Calculated properties

Formula	Space group	Functional	Result
BaPtSi3	I4mm, tetragonal	DFT-LDA	unit cell volume 189.6 Å³; number of atoms in the cell 10
Pt5In3	Cmmm, orthorhombic	r2SCAN meta-GGA	unit cell volume 270.2 Å³; number of formula units Z 2
M'-YTaO4	P2/c	DFT (PBEsol)	unit cell volume (12 atoms) 145.3 Å³; volume per atom 12.11 Å³
Ru5Pt	P-6m2, hexagonal	rev-vdW-DF2	unit cell volume (Z = 1) 82.99 Å³; volume per atom 13.83 Å³